First-principles data

Within DFT-HSE06, Tl<sub>2</sub>MnFCl<sub>3</sub> (Immm) (remark: not the ground state) is found to have a unit cell volume (14 atoms) of 361.8 Å³.
Sc<sub>2</sub>Zr (C2/m) was studied in DFT-r2SCAN, where its unit-cell volume (Z = 4) equals 291.4 Å³ and its volume per atom equals 24.28 Å³.
Within r2SCAN+rVV10, Ac3BiS3 (P213) is found to have a volume of the unit cell (Z = 4) of 827.7 Å³.
Within DFT-PBEsol, InGa3Sb4 (P3m1) is found to have a volume of the unit cell of 240.3 Å³, a number of formula units Z of 1 and a volume per atom of 30.04 Å³.
Eu3SnI8 (P-3m1) was studied in r2SCAN+rVV10, where its cell volume V equals 513.7 Å³ and its number of formula units Z equals 1.
KMnBr5 (P-1) was studied in r2SCAN+U+rVV10, where its unit cell volume (14 atoms) equals 426.4 Å³ and its volume per atom equals 30.46 Å³.
Within DFT-PBEsol, WC-type chromium monocarbide is found to have a unit cell volume of 16.10 Å³ and a number of atoms in the cell of 2.
Within DFT-r2SCAN, InGa<sub>3</sub>O<sub>6</sub> (Pna2<sub>1</sub>) is found to have a unit cell volume of 444.8 Å³ and a number of formula units Z of 4.
NaPbSb (F-43m) was studied in BEEF-vdW, where its volume of the conventional unit cell (Z = 4) equals 433.7 Å³ and its volume per atom equals 36.14 Å³.
Within DFT-r2SCAN, UCoSi<sub>2</sub> (Cmcm) is found to have a volume of the unit cell (Z = 4) of 256.8 Å³.
Within DFT-r2SCAN, Ca<sub>3</sub>SnO<sub>4</sub> (P2<sub>1</sub>/m) is found to have a unit cell volume (16 atoms) of 234.7 Å³ and a volume per atom of 14.67 Å³.
Within DFT-r2SCAN, TiAu<sub>2</sub>Al<sub>5</sub> (Pmma) is found to have a unit cell volume (16 atoms) of 257.1 Å³.
Within DFT-r2SCAN, Cs<sub>2</sub>K<sub>2</sub>Mg<sub>4</sub>SbAs<sub>3</sub> (I4mm) is found to have a unit cell volume of 742.6 Å³ and a number of atoms in the cell of 24.
Within DFT-PBE, cubic ReO3 (Pm-3m) is found to have a unit-cell volume (4 atoms) of 53.12 Å³.
Within r2SCAN+rVV10, aluminium nitride (AlN) (P-6m2) is found to have a volume of the conventional unit cell (4 atoms) of 47.39 Å³ and a volume per atom of 11.85 Å³.
Within DFT-r2SCAN, AlBN<sub>2</sub> (P2<sub>1</sub>/c) is found to have a conventional cell volume of 153.9 Å³ and a number of atoms in the cell of 16.
MgCu<sub>2</sub>GeTe<sub>3</sub>Se (Cm) was studied in PET-OMat-S (machine-learned potential), where its cell volume (Z = 2) equals 441.0 Å³ and its volume per atom equals 27.56 Å³.
Within DFT-PBE, double perovskite Cs<sub>2</sub>NaYBr<sub>6</sub> is found to have a cell volume of 1457 Å³ and a number of atoms in the cell of 40.
Na2PbP4O12 (P4/nbm) was studied in DFT-HSE06, where its cell volume equals 499.7 Å³ and its number of atoms in the cell equals 38.
BaSrCu<sub>2</sub>Ga<sub>2</sub> (P-3m1) was studied in MACE-MPA-0 (machine-learned potential), where its unit cell volume equals 157.1 Å³, its number of atoms in the cell equals 6 and its volume per atom equals 26.19 Å³.
cubic CoSe2 (Pa-3) was studied in PBE+U, where its volume of the unit cell equals 214.8 Å³, its number of formula units Z equals 4 and its volume per atom equals 17.90 Å³.
InGaN<sub>2</sub> (R-3m) was studied in SevenNet-l3i5 (machine-learned potential), where its cell volume V (hexagonal axes) equals 137.1 Å³ and its number of formula units Z equals 3.
Within rVV10, C<sub>12</sub>H<sub>12</sub>Br<sub>2</sub>Cl<sub>2</sub>CuN<sub>2</sub> (P-1) is found to have a unit-cell volume (Z = 1) of 368.9 Å³.
Within DFT-PBE, Cr<sub>3</sub>CP (Cmcm) is found to have a unit cell volume (Z = 4) of 211.4 Å³.